orthorhombic Cd₂GaNO₂ [Cmc2₁, orthorhombic] | r²SCAN | hole conductivity effective mass (directional harmonic mean): 0.791 m₀
tetragonal FeIr₅Al₄ [P4/mmm, tetragonal] | r²SCAN | d_NN(Ir–Al): 2.56 angstrom | d_NN(Fe–Ir): 2.62 angstrom
orthorhombic AgMg₂GaS₄ [Pmn2₁, orthorhombic] | HSE06 | computed E_g (direct): 3.46 eV
monoclinic CuPdTe₄ [P2/m, monoclinic] | r2SCAN+rVV10 | mean atomic volume: 26.3 Å^3/atom
triclinic VO(S₂O₇)(SO₄) [P1̄, triclinic] | r2SCAN+rVV10 | V-projected mean phonon frequency: 347 1/cm | S-projected mean phonon frequency: 593 1/cm | O-projected mean phonon frequency: 492 1/cm
rhombohedral CdSnAsP [R3m, rhombohedral], free carriers (electrons) | r2SCAN with spin–orbit coupling (remark: The undoped crystal's own electrons and holes change the coefficient by 10 μV/K or more up to 10¹⁹ per cm³ at 300 K, up to 10²⁰ at 600 K and up to 10²⁰ at 900 K, and the second set's often at heavier doping and lower temperature too. Those values hang on the overlap, and on giving electrons and holes the same relaxation time. r2SCAN can close a real gap. HSE06 gives these bands a gap of 0.05 eV) | largest ratio of power factor to scattering time at 300 K: 8.3 ×10¹⁰ W/(m K² s) | largest ratio of power factor to scattering time at 600 K: 28 ×10¹⁰ W/(m K² s) | largest ratio of power factor to scattering time at 900 K: 53 ×10¹⁰ W/(m K² s)
SrCaI2Br2 [P-1] | HSE12 | computed band gap: 4.62 eV
trigonal W₂MoTe₂Se₂S₂ [P3m1, trigonal] | HSE06 | computed E_g (direct): 0.28 eV | computed band gap with SOC: 0.00 eV
trigonal Ba₃BiSb₂O₉ [P3̄m1, trigonal] | r²SCAN | modulus of elasticity in shear: 66.6 GPa | modulus of elasticity in tension: 171 GPa | Poisson's ratio: 0.28 | mass density: 7.14 g/cm3 | bulk modulus: 130 GPa | universal elastic anisotropy index: 0.26
orthorhombic BiIn₂SbO₈ [Cmmm, orthorhombic] | r²SCAN | valence-band separation E_v1 − E_v2: 0.41 eV
tetragonal Ba₂CuO₂F₂ [I4/mmm, tetragonal], shear strain of +5.4% between the [110] and [001] directions | r²SCAN | mean distance to the closest neighbouring atom: 2.380 angstrom | shortest F–X distance (X in the first shell): 2.709 angstrom | longest F bond length in the first coordination shell: 2.948 angstrom
tetragonal ThIrIn₅ [P4/mmm, tetragonal] | r²SCAN | In 5s electron count per atom (filled states): 1.1 | E_F-referenced center of mass of the occupied In 5s partial DOS: -5.80 eV | In 5p electron count per atom (filled states): 1.9 | E_F-referenced center of mass of the occupied In 5p partial DOS: -3.28 eV